Computed values

With r2SCAN+rVV10 with HSE06 band edges, we obtain for V_Te in Mg2TeS (space group P3m1, No. 156) (remark: further charges may be stable) a ZPL position for electron capture by a center of charge +1 of 1.41 eV, a reorganisation energy λ for electron capture by a centre of charge +1 of 0.81 eV, a mean phonon energy of the q → q − 1 electron-capture transition with q = +1 of 27 meV, a lower limit of the Huang-Rhys parameter for electron capture at q = +1 of 29.9, a classical CC-diagram barrier to nonradiative electron trapping by a defect of charge +1 of 0.11 eV and a peak photon energy emitted if electron capture by the +1 charge state is radiative of 0.60 eV.

Calculations on V_Er in ErMoO4F (space group P21/c, No. 14) with r2SCAN with HSE06 band edges yield a ZPL position for electron capture by a center of charge -2 of 2.91 eV, a reorganisation energy λ for electron capture by a centre of charge -2 of 1.58 eV, a mean phonon energy of the q → q − 1 electron-capture transition with q = -2 of 58 meV, a lower limit of the Huang-Rhys parameter for electron capture at q = -2 of 27.2, a classical CC-diagram barrier to nonradiative electron trapping by a defect of charge -2 of 0.28 eV and a peak photon energy emitted if electron capture by the -2 charge state is radiative of 1.33 eV.

Calculations on C on O's site in wollastonite (CaSiO3) (space group P-1) (site 2i at 0.27 0.32 0.28) with r2SCAN with HSE06 band edges yield a no-phonon line energy for hole trapping by the defect in charge state -1 of 3.80 eV, a lattice relaxation energy for hole capture by the -1 charge state of 1.26 eV, a ⟨ħω⟩ (h⁺ capture, initial q = -1) of 69 meV, a lower bound on the HR factor for hole capture at charge -1 of 18.1, a ΔE_b (classical, nonradiative hole capture, q = -1) of 1.29 eV and a vertical emission energy for radiative hole capture by the -1 state of 2.55 eV.

Calculations on Li_Ca in strontium calcium oxide (Sr3CaO4) (space group Cmmm, No. 65) with r2SCAN with HSE06 band edges yield a ZPL position for electron capture by a center of charge 0 of 3.89 eV, a reorganisation energy λ for electron capture by a centre of charge 0 of 0.76 eV, a mean phonon energy of the q → q − 1 electron-capture transition with q = 0 of 44 meV, a lower limit of the Huang-Rhys parameter for electron capture at q = 0 of 17.3, a classical CC-diagram barrier to nonradiative electron trapping by a defect of charge 0 of 3.22 eV and a peak photon energy emitted if electron capture by the 0 charge state is radiative of 3.13 eV.

Calculations on Ba vacancy in Ba2YTaO6 (space group I4/m) with r2SCAN with HSE06 band edges (remark: further charges may be stable) yield a ZPL position for electron capture by a center of charge -1 of 4.15 eV, a reorganisation energy λ for electron capture by a centre of charge -1 of 1.23 eV, a mean phonon energy of the q → q − 1 electron-capture transition with q = -1 of 52 meV, a lower limit of the Huang-Rhys parameter for electron capture at q = -1 of 23.6, a classical CC-diagram barrier to nonradiative electron trapping by a defect of charge -1 of 1.74 eV and a peak photon energy emitted if electron capture by the -1 charge state is radiative of 2.93 eV.

Calculations on Cr_Sb in Ag3SbSe4 (space group Pmn21, No. 31) with r2SCAN+rVV10 with HSE06 band edges yield a no-phonon line energy for hole trapping by the defect in charge state -1 of 0.58 eV, a lattice relaxation energy for hole capture by the -1 charge state of 0.07 eV, a vertical emission energy for radiative hole capture by the -1 state of 0.51 eV and a spectral width of the emission at T = 300 K (h⁺ capture, initial q = -1) of 0.14 eV.

With r2SCAN with HSE06 band edges, we obtain for Al on Hf's site in Hf7ZrO16 (space group P-1) (site 2i at 0.33 0.09 0.97) a ZPL position for electron capture by a center of charge 0 of 4.48 eV, a reorganisation energy λ for electron capture by a centre of charge 0 of 1.23 eV, a mean phonon energy of the q → q − 1 electron-capture transition with q = 0 of 52 meV, a lower limit of the Huang-Rhys parameter for electron capture at q = 0 of 23.6, a classical CC-diagram barrier to nonradiative electron trapping by a defect of charge 0 of 2.14 eV and a peak photon energy emitted if electron capture by the 0 charge state is radiative of 3.25 eV.

With DD-RSH-CAM, we obtain for Mo on Y's site in YAG (Y3Al5O12) (space group Ia-3d) a no-phonon line energy for hole trapping by the defect in charge state 0 of 5.05 eV and a ⟨ħω⟩ (h⁺ capture, initial q = 0) of 76 meV.

With r2SCAN with HSE06 band edges, we obtain for C_O in alpha-ZnSO4 (8d site (0.12, 0.07, 0.33)) (remark: further charges may be stable; By its imaginary polar vibration the perfect crystal would distort at 0 K, and these numbers are for the undistorted form) a no-phonon line energy for hole trapping by the defect in charge state 0 of 3.18 eV, a lattice relaxation energy for hole capture by the 0 charge state of 1.36 eV, a ⟨ħω⟩ (h⁺ capture, initial q = 0) of 83 meV, a ΔE_b (classical, nonradiative hole capture, q = 0) of 0.61 eV, a vertical emission energy for radiative hole capture by the 0 state of 1.82 eV and a spectral width of the emission at T = 300 K (h⁺ capture, initial q = 0) of 0.83 eV.

Calculations on Er_Sr in paracelsian-type SrGa2Si2O8 with r2SCAN with HSE06 band edges yield a no-phonon line energy for hole trapping by the defect in charge state 0 of 5.03 eV, a lattice relaxation energy for hole capture by the 0 charge state of 2.13 eV, a ⟨ħω⟩ (h⁺ capture, initial q = 0) of 56 meV, a lower bound on the HR factor for hole capture at charge 0 of 37.9, a ΔE_b (classical, nonradiative hole capture, q = 0) of 0.99 eV and a vertical emission energy for radiative hole capture by the 0 state of 2.90 eV.

With r2SCAN with HSE06 band edges, we obtain for V_O in Zn2AlO2N (space group Cmc21, No. 36) (remark: further charges may be stable) a ZPL position for electron capture by a center of charge +2 of 1.74 eV, a reorganisation energy λ for electron capture by a centre of charge +2 of 0.96 eV, a mean phonon energy of the q → q − 1 electron-capture transition with q = +2 of 35 meV, a lower limit of the Huang-Rhys parameter for electron capture at q = +2 of 27.1, a classical CC-diagram barrier to nonradiative electron trapping by a defect of charge +2 of 0.16 eV and a peak photon energy emitted if electron capture by the +2 charge state is radiative of 0.78 eV.

With r2SCAN with HSE06 band edges, we obtain for Al_Ti in pseudobrookite-type MgTi2O5 a ZPL position for electron capture by a center of charge 0 of 3.51 eV.

With r2SCAN with HSE06 band edges, we obtain for S_i in Zn2OS (space group I-42d, No. 122) a ZPL position for electron capture by a center of charge +1 of 1.85 eV, a reorganisation energy λ for electron capture by a centre of charge +1 of 0.46 eV, a mean phonon energy of the q → q − 1 electron-capture transition with q = +1 of 45 meV, a lower limit of the Huang-Rhys parameter for electron capture at q = +1 of 10.3, a classical CC-diagram barrier to nonradiative electron trapping by a defect of charge +1 of 1.06 eV and a peak photon energy emitted if electron capture by the +1 charge state is radiative of 1.39 eV.

With r2SCAN with HSE06 band edges, we obtain for V_Si in 8H-SiC (Wyck. 2b, frac. coords. 1/3 2/3 0.12) a no-phonon line energy for hole trapping by the defect in charge state +1 of 1.47 eV, a lattice relaxation energy for hole capture by the +1 charge state of 0.31 eV, a vertical emission energy for radiative hole capture by the +1 state of 1.16 eV and a spectral width of the emission at T = 300 K (h⁺ capture, initial q = +1) of 0.41 eV.

Calculations on V_Zn in ZnGa2GeN4 (space group I-42m, No. 121) with r2SCAN with HSE06 band edges yield a ZPL position for electron capture by a center of charge -1 of 1.44 eV, a reorganisation energy λ for electron capture by a centre of charge -1 of 0.55 eV, a mean phonon energy of the q → q − 1 electron-capture transition with q = -1 of 58 meV, a lower limit of the Huang-Rhys parameter for electron capture at q = -1 of 9.5, a classical CC-diagram barrier to nonradiative electron trapping by a defect of charge -1 of 0.36 eV and a peak photon energy emitted if electron capture by the -1 charge state is radiative of 0.89 eV.

Calculations on Cu_Nb in copper niobium oxide (CuNb3O8) (space group P21/c, No. 14) (at (0.25, 0.75, 0.42) on a 4e lattice site) with r2SCAN with HSE06 band edges (remark: further charges may be stable) yield a no-phonon line energy for hole trapping by the defect in charge state -4 of 1.05 eV, a lattice relaxation energy for hole capture by the -4 charge state of 0.21 eV, a ⟨ħω⟩ (h⁺ capture, initial q = -4) of 43 meV, a lower bound on the HR factor for hole capture at charge -4 of 5.0, a ΔE_b (classical, nonradiative hole capture, q = -4) of 0.83 eV and a vertical emission energy for radiative hole capture by the -4 state of 0.84 eV.